Calculated properties

Q: What does r2SCAN meta-GGA give for K2SiN2 [Ibam, orthorhombic]?
A: The formation enthalpy is -0.7 eV atom⁻¹.

Q: What does r2SCAN meta-GGA give for Mo5GeB2 [I4/mcm, tetragonal]?
A: The formation enthalpy is -0.3 eV atom⁻¹.

Task: estimate the r2SCAN meta-GGA result for Ti5Ga2Sb [I4/mcm, tetragonal].
Answer: formation enthalpy -0.5 eV atom⁻¹

Q: What does PET-OMat-S (machine-learned potential) give for copper dialuminide [Cmcm, orthorhombic]?
A: The formation enthalpy is -0.1 eV atom⁻¹.
As measured, CuAl2 (θ, I4/mcm) has a formation enthalpy of -40.2 kJ/mol.